DFT results

Mg<sub>2</sub>Si<sub>2</sub>AsP<sub>3</sub> (space group C2, no. 5), n-type conduction
functional: r2SCAN + spin-orbit coupling
absolute Seebeck coefficient S(T = 900 K) at doping level N = 1e+18 cm⁻³: -529 μV/K
absolute Seebeck coefficient S(T = 900 K) at doping level N = 1e+19 cm⁻³: -335 μV/K
absolute Seebeck coefficient S(T = 900 K) at doping level N = 1e+20 cm⁻³: -173 μV/K

Y<sub>2</sub>ZrO<sub>5</sub> (space group Pnma, no. 62), n-type conduction
functional: HSE06 + spin-orbit coupling
absolute Seebeck coefficient S(T = 900 K) at doping level N = 1e+18 cm⁻³: -602 μV/K
absolute Seebeck coefficient S(T = 900 K) at doping level N = 1e+19 cm⁻³: -404 μV/K
absolute Seebeck coefficient S(T = 900 K) at doping level N = 1e+20 cm⁻³: -214 μV/K
absolute Seebeck coefficient S(T = 900 K) at doping level N = 1e+21 cm⁻³: -70 μV/K

Bi<sub>2</sub>TeO<sub>6</sub> (space group Cmce, no. 64), n-type conduction
functional: r2SCAN + spin-orbit coupling
absolute Seebeck coefficient S(T = 900 K) at doping level N = 1e+18 cm⁻³: -547 μV/K
absolute Seebeck coefficient S(T = 900 K) at doping level N = 1e+19 cm⁻³: -351 μV/K
absolute Seebeck coefficient S(T = 900 K) at doping level N = 1e+20 cm⁻³: -172 μV/K
absolute Seebeck coefficient S(T = 900 K) at doping level N = 1e+21 cm⁻³: -74 μV/K

Zn<sub>2</sub>Sn<sub>2</sub>As<sub>3</sub>N (space group C2, no. 5), n-type conduction
functional: HSE06 + spin-orbit coupling
absolute Seebeck coefficient S(T = 900 K) at doping level N = 1e+18 cm⁻³: -131 μV/K
absolute Seebeck coefficient S(T = 900 K) at doping level N = 1e+19 cm⁻³: -131 μV/K

BaAlSiH (space group P3m1, no. 156), n-type conduction
functional: r2SCAN + spin-orbit coupling
remark: The undoped crystal's own electrons and holes change the coefficient by 10 μV/K or more up to 10¹⁸ per cm³ at 900 K, and the second set's often at heavier doping and lower temperature too. Those values hang on the gap, and on giving electrons and holes the same relaxation time. r2SCAN usually makes a gap too narrow. HSE06 gives these bands a gap of 1.18 eV
absolute Seebeck coefficient S(T = 900 K) at doping level N = 1e+18 cm⁻³: -531 μV/K
absolute Seebeck coefficient S(T = 900 K) at doping level N = 1e+19 cm⁻³: -474 μV/K
absolute Seebeck coefficient S(T = 900 K) at doping level N = 1e+20 cm⁻³: -280 μV/K
absolute Seebeck coefficient S(T = 900 K) at doping level N = 1e+21 cm⁻³: -106 μV/K

CdZn<sub>2</sub>Te<sub>3</sub> (space group Cc, no. 9), positive charge carriers (holes)
functional: r2SCAN + spin-orbit coupling
absolute Seebeck coefficient S(T = 900 K) at doping level N = 1e+18 cm⁻³: 614 μV/K
absolute Seebeck coefficient S(T = 900 K) at doping level N = 1e+19 cm⁻³: 416 μV/K
absolute Seebeck coefficient S(T = 900 K) at doping level N = 1e+20 cm⁻³: 226 μV/K
absolute Seebeck coefficient S(T = 900 K) at doping level N = 1e+21 cm⁻³: 82 μV/K

AgSnF<sub>5</sub> (space group C2/c, no. 15), positive charge carriers (holes)
functional: r2SCAN + spin-orbit coupling
remark: The holes are so heavy that they may hop rather than move in bands, which the calculation assumes
absolute Seebeck coefficient S(T = 900 K) at doping level N = 1e+18 cm⁻³: 876 μV/K
absolute Seebeck coefficient S(T = 900 K) at doping level N = 1e+19 cm⁻³: 683 μV/K
absolute Seebeck coefficient S(T = 900 K) at doping level N = 1e+20 cm⁻³: 484 μV/K
absolute Seebeck coefficient S(T = 900 K) at doping level N = 1e+21 cm⁻³: 285 μV/K

Y<sub>3</sub>AlO<sub>6</sub> (space group Cmc2<sub>1</sub>, no. 36), positive charge carriers (holes)
functional: HSE06 + spin-orbit coupling
absolute Seebeck coefficient S(T = 900 K) at doping level N = 1e+18 cm⁻³: 753 μV/K
absolute Seebeck coefficient S(T = 900 K) at doping level N = 1e+19 cm⁻³: 554 μV/K
absolute Seebeck coefficient S(T = 900 K) at doping level N = 1e+20 cm⁻³: 356 μV/K
absolute Seebeck coefficient S(T = 900 K) at doping level N = 1e+21 cm⁻³: 162 μV/K

SrCaSn (space group Pnma, no. 62), n-type conduction
functional: HSE06 + spin-orbit coupling
absolute Seebeck coefficient S(T = 900 K) at doping level N = 1e+18 cm⁻³: -326 μV/K
absolute Seebeck coefficient S(T = 900 K) at doping level N = 1e+19 cm⁻³: -390 μV/K
absolute Seebeck coefficient S(T = 900 K) at doping level N = 1e+20 cm⁻³: -230 μV/K
absolute Seebeck coefficient S(T = 900 K) at doping level N = 1e+21 cm⁻³: -107 μV/K

BaSrAs2 (space group P-62m), holes
functional: HSE06 + spin-orbit coupling
absolute Seebeck coefficient S(T = 900 K) at doping level N = 1e+18 cm⁻³: 137 μV/K
absolute Seebeck coefficient S(T = 900 K) at doping level N = 1e+19 cm⁻³: 412 μV/K
absolute Seebeck coefficient S(T = 900 K) at doping level N = 1e+20 cm⁻³: 235 μV/K
absolute Seebeck coefficient S(T = 900 K) at doping level N = 1e+21 cm⁻³: 90 μV/K

Ba2UO2(PO4)2 (space group P-1), holes
functional: HSE06 + spin-orbit coupling
remark: The holes are so heavy that they may hop rather than move in bands, which the calculation assumes
absolute Seebeck coefficient S(T = 900 K) at doping level N = 1e+18 cm⁻³: 787 μV/K
absolute Seebeck coefficient S(T = 900 K) at doping level N = 1e+19 cm⁻³: 589 μV/K
absolute Seebeck coefficient S(T = 900 K) at doping level N = 1e+20 cm⁻³: 391 μV/K
absolute Seebeck coefficient S(T = 900 K) at doping level N = 1e+21 cm⁻³: 197 μV/K

K3BAs2 (space group C2/c), holes
functional: r2SCAN + spin-orbit coupling
absolute Seebeck coefficient S(T = 900 K) at doping level N = 1e+18 cm⁻³: 711 μV/K
absolute Seebeck coefficient S(T = 900 K) at doping level N = 1e+19 cm⁻³: 513 μV/K
absolute Seebeck coefficient S(T = 900 K) at doping level N = 1e+20 cm⁻³: 319 μV/K
absolute Seebeck coefficient S(T = 900 K) at doping level N = 1e+21 cm⁻³: 147 μV/K

MgAl<sub>2</sub>Se<sub>4</sub> (space group R-3m, no. 166), positive charge carriers (holes)
functional: r2SCAN + spin-orbit coupling
absolute Seebeck coefficient S(T = 900 K) at doping level N = 1e+18 cm⁻³: 685 μV/K
absolute Seebeck coefficient S(T = 900 K) at doping level N = 1e+19 cm⁻³: 488 μV/K
absolute Seebeck coefficient S(T = 900 K) at doping level N = 1e+20 cm⁻³: 298 μV/K
absolute Seebeck coefficient S(T = 900 K) at doping level N = 1e+21 cm⁻³: 152 μV/K

Ca3Ta2O8 (space group C2/c), electrons
functional: r2SCAN + spin-orbit coupling
remark: The electrons are so heavy that they may hop rather than move in bands, which the calculation assumes
absolute Seebeck coefficient S(T = 900 K) at doping level N = 1e+18 cm⁻³: -839 μV/K
absolute Seebeck coefficient S(T = 900 K) at doping level N = 1e+19 cm⁻³: -641 μV/K
absolute Seebeck coefficient S(T = 900 K) at doping level N = 1e+20 cm⁻³: -442 μV/K
absolute Seebeck coefficient S(T = 900 K) at doping level N = 1e+21 cm⁻³: -245 μV/K

Sr<sub>6</sub>YSc(BO<sub>3</sub>)<sub>6</sub> (space group R-3, no. 148), positive charge carriers (holes)
functional: r2SCAN + spin-orbit coupling
remark: The holes are so heavy that they may hop rather than move in bands, which the calculation assumes
absolute Seebeck coefficient S(T = 900 K) at doping level N = 1e+18 cm⁻³: 841 μV/K
absolute Seebeck coefficient S(T = 900 K) at doping level N = 1e+19 cm⁻³: 643 μV/K
absolute Seebeck coefficient S(T = 900 K) at doping level N = 1e+20 cm⁻³: 444 μV/K
absolute Seebeck coefficient S(T = 900 K) at doping level N = 1e+21 cm⁻³: 245 μV/K

marcasite-type RuSb<sub>2</sub>, n-type conduction
functional: r2SCAN + spin-orbit coupling
remark: The undoped crystal's own electrons and holes change the coefficient by 10 μV/K or more up to 10¹⁹ per cm³ at 300 K, up to 10²⁰ at 600 K and up to 10²⁰ at 900 K, and the second set's often at heavier doping and lower temperature too. Those values, of which some even have their sign reversed, hang on the gap, and on giving electrons and holes the same relaxation time. HSE06 gives these bands a gap of 0.52 eV
absolute Seebeck coefficient S(T = 900 K) at doping level N = 1e+18 cm⁻³: 68 μV/K
absolute Seebeck coefficient S(T = 900 K) at doping level N = 1e+19 cm⁻³: 49 μV/K
absolute Seebeck coefficient S(T = 900 K) at doping level N = 1e+20 cm⁻³: -109 μV/K
absolute Seebeck coefficient S(T = 900 K) at doping level N = 1e+21 cm⁻³: -130 μV/K

Sr<sub>2</sub>Bi<sub>2</sub>O<sub>2</sub>Se<sub>3</sub> (space group C2/m, no. 12), positive charge carriers (holes)
functional: HSE06 + spin-orbit coupling
absolute Seebeck coefficient S(T = 900 K) at doping level N = 1e+18 cm⁻³: 618 μV/K
absolute Seebeck coefficient S(T = 900 K) at doping level N = 1e+19 cm⁻³: 424 μV/K
absolute Seebeck coefficient S(T = 900 K) at doping level N = 1e+20 cm⁻³: 239 μV/K
absolute Seebeck coefficient S(T = 900 K) at doping level N = 1e+21 cm⁻³: 87 μV/K

C<sub>6</sub>H<sub>4</sub>N<sub>10</sub>S<sub>2</sub>Zn (space group C2/c, no. 15), positive charge carriers (holes)
functional: r2SCAN + spin-orbit coupling
remark: The undoped crystal's own electrons and holes change the coefficient by 10 μV/K or more up to 10¹⁸ per cm³ at 900 K, and the second set's often at heavier doping and lower temperature too. Those values hang on the gap, and on giving electrons and holes the same relaxation time. r2SCAN usually makes a gap too narrow. HSE06 gives these bands a gap of 2.39 eV; The holes are so heavy that they may hop rather than move in bands, which the calculation assumes
absolute Seebeck coefficient S(T = 900 K) at doping level N = 1e+18 cm⁻³: 775 μV/K
absolute Seebeck coefficient S(T = 900 K) at doping level N = 1e+19 cm⁻³: 612 μV/K
absolute Seebeck coefficient S(T = 900 K) at doping level N = 1e+20 cm⁻³: 414 μV/K
absolute Seebeck coefficient S(T = 900 K) at doping level N = 1e+21 cm⁻³: 214 μV/K

In4Sn3O12 (space group P1), electrons
functional: HSE06 + spin-orbit coupling
absolute Seebeck coefficient S(T = 900 K) at doping level N = 1e+18 cm⁻³: -439 μV/K
absolute Seebeck coefficient S(T = 900 K) at doping level N = 1e+19 cm⁻³: -246 μV/K
absolute Seebeck coefficient S(T = 900 K) at doping level N = 1e+20 cm⁻³: -90 μV/K

BaTiN2 (space group P4/nmm), holes
functional: HSE06 + spin-orbit coupling
absolute Seebeck coefficient S(T = 900 K) at doping level N = 1e+18 cm⁻³: 768 μV/K
absolute Seebeck coefficient S(T = 900 K) at doping level N = 1e+19 cm⁻³: 570 μV/K
absolute Seebeck coefficient S(T = 900 K) at doping level N = 1e+20 cm⁻³: 372 μV/K
absolute Seebeck coefficient S(T = 900 K) at doping level N = 1e+21 cm⁻³: 177 μV/K

Sn3O4 (space group P42/mbc), electrons
functional: r2SCAN + spin-orbit coupling
absolute Seebeck coefficient S(T = 900 K) at doping level N = 1e+18 cm⁻³: -514 μV/K
absolute Seebeck coefficient S(T = 900 K) at doping level N = 1e+19 cm⁻³: -319 μV/K
absolute Seebeck coefficient S(T = 900 K) at doping level N = 1e+20 cm⁻³: -155 μV/K
absolute Seebeck coefficient S(T = 900 K) at doping level N = 1e+21 cm⁻³: -89 μV/K

Ba<sub>2</sub>Ca<sub>2</sub>BiSbS (space group I4mm, no. 107), positive charge carriers (holes)
functional: HSE06 + spin-orbit coupling
absolute Seebeck coefficient S(T = 900 K) at doping level N = 1e+18 cm⁻³: 140 μV/K
absolute Seebeck coefficient S(T = 900 K) at doping level N = 1e+19 cm⁻³: 335 μV/K
absolute Seebeck coefficient S(T = 900 K) at doping level N = 1e+20 cm⁻³: 171 μV/K
absolute Seebeck coefficient S(T = 900 K) at doping level N = 1e+21 cm⁻³: 50 μV/K

K4GeO4 (space group P-1), holes
functional: HSE06 + spin-orbit coupling
remark: The holes are so heavy that they may hop rather than move in bands, which the calculation assumes
absolute Seebeck coefficient S(T = 900 K) at doping level N = 1e+18 cm⁻³: 851 μV/K
absolute Seebeck coefficient S(T = 900 K) at doping level N = 1e+19 cm⁻³: 653 μV/K
absolute Seebeck coefficient S(T = 900 K) at doping level N = 1e+20 cm⁻³: 455 μV/K
absolute Seebeck coefficient S(T = 900 K) at doping level N = 1e+21 cm⁻³: 256 μV/K

Ga<sub>2</sub>Al<sub>4</sub>O<sub>8</sub>(O<sub>2</sub>) (space group Pnnm, no. 58), positive charge carriers (holes)
functional: r2SCAN + spin-orbit coupling
remark: The holes are so heavy that they may hop rather than move in bands, which the calculation assumes
absolute Seebeck coefficient S(T = 900 K) at doping level N = 1e+18 cm⁻³: 835 μV/K
absolute Seebeck coefficient S(T = 900 K) at doping level N = 1e+19 cm⁻³: 636 μV/K
absolute Seebeck coefficient S(T = 900 K) at doping level N = 1e+20 cm⁻³: 438 μV/K
absolute Seebeck coefficient S(T = 900 K) at doping level N = 1e+21 cm⁻³: 241 μV/K